First-principles data

[r2SCAN+U] YMn7O12 [Im-3]: volume of the conventional unit cell (40 atoms) = 410.8 Å³
[DFT-HSE06] Zn3Cd2HgTe6 [P3m1]: volume of the conventional unit cell = 385.5 Å³, number of formula units Z = 1, volume per atom = 32.13 Å³
[PET-OMat-S (machine-learned potential)] Ti2Ge [Fmmm]: volume of the conventional unit cell = 391.0 Å³, number of formula units Z = 8
[DFT-PBE] LiMgF3 [Pm-3m]: volume of the conventional unit cell (Z = 1) = 61.54 Å³
[PET-MAD-S 1.6 (machine-learned potential)] Ca2AuCuP2 [P-6m2]: cell volume = 118.4 Å³, number of atoms in the cell = 6, volume per atom = 19.74 Å³
[DFT-PBE] AlGaP2 [P3m1]: unit-cell volume = 83.31 Å³, number of formula units Z = 1, volume per atom = 20.83 Å³
[optB88-vdW] TaPd6Sb [P4/mmm]: unit cell volume = 129.3 Å³, number of formula units Z = 1, volume per atom = 16.16 Å³
[DFT-PBEsol] Ti2NF2I [Pmmm]: volume of the conventional unit cell = 91.80 Å³, number of atoms in the cell = 6
[DFT-r2SCAN] Ti10NbV17S48 [C2/m]: unit cell volume = 2804 Å³, number of atoms in the cell = 152
[DFT (LDA)] SnPb3Se4 [Pm-3m]: cell volume = 213.1 Å³, number of formula units Z = 1, volume per atom = 26.64 Å³
[DFT-PBEsol] Pb3Sn2Se5 [C2/m]: volume of the conventional unit cell (20 atoms) = 551.2 Å³, volume per atom = 27.56 Å³
[r2SCAN+rVV10] K3FeO3 [C2/m]: cell volume V (Z = 4) = 485.8 Å³, volume per atom = 17.35 Å³
[DFT-HSE06] MgZrF6 [P4/mmm]: volume of the conventional unit cell (8 atoms) = 134.6 Å³, volume per atom = 16.82 Å³
[DFT-r2SCAN] chalcopyrite MgGeAs2: cell volume (Z = 4) = 394.2 Å³
[DFT-r2SCAN] NbNi5 [C2/m]: volume of the conventional unit cell = 138.1 Å³, number of formula units Z = 2, volume per atom = 11.51 Å³
[HSEsol] Ga16Al15Si2As31 [R3m]: cell volume (hexagonal axes, 192 atoms) = 4308 Å³
[DFT-r2SCAN] CaAu2F8 [I422]: cell volume (22 atoms) = 331.8 Å³, volume per atom = 15.08 Å³
[DFT-r2SCAN] AgIn3As2Se2 [P-4m2]: unit-cell volume = 226.5 Å³, number of formula units Z = 1
[DFT-r2SCAN] TiSiO4 [Cmc21]: volume of the unit cell = 265.2 Å³, number of atoms in the cell = 24, volume per atom = 11.05 Å³
[DFT-r2SCAN] CaZnOS [P63mc]: volume of the conventional unit cell (8 atoms) = 138.0 Å³, volume per atom = 17.25 Å³
[r2SCAN+rVV10] Na2Mn2BiAs [P4mm]: cell volume = 137.1 Å³, number of formula units Z = 1
[DFT-r2SCAN] PdAsH [Imma]: unit-cell volume = 157.2 Å³, number of formula units Z = 4
[DFT-r2SCAN] Ni5Ir10Au3 [P-3m1]: cell volume V = 500.4 Å³, number of formula units Z = 2, volume per atom = 13.90 Å³
[DFT-PBEsol] YMo4N5 [P4/mmm]: volume of the conventional unit cell (10 atoms) = 175.6 Å³
[DFT-r2SCAN] LiPtGa2 [Fm-3m]: unit cell volume = 227.5 Å³, number of atoms in the cell = 16
[DFT-r2SCAN] W9C4 [R32]: volume of the unit cell (hexagonal axes, 78 atoms) = 994.5 Å³
[PET-MAD-S 1.6 (machine-learned potential)] Cd3ZnSSe3 [P3m1]: unit-cell volume = 211.2 Å³, number of atoms in the cell = 8
[revTPSS] BN [F-43m]: unit cell volume (8 atoms) = 47.41 Å³, volume per atom = 5.926 Å³
[mBEEF] TiTaN [P4/nmm]: unit cell volume (6 atoms) = 74.64 Å³, volume per atom = 12.44 Å³
[PET-MAD-S 1.6 (machine-learned potential)] Cs2NaF3 [P-3m1]: volume of the unit cell (Z = 1) = 129.3 Å³
[DFT-PBEsol] CaSc2Ru [P4/mmm]: cell volume V = 92.72 Å³, number of atoms in the cell = 4
[MACE-MPA-0 (machine-learned potential)] Al5Sb3PAs [P1]: unit-cell volume = 262.5 Å³, number of formula units Z = 1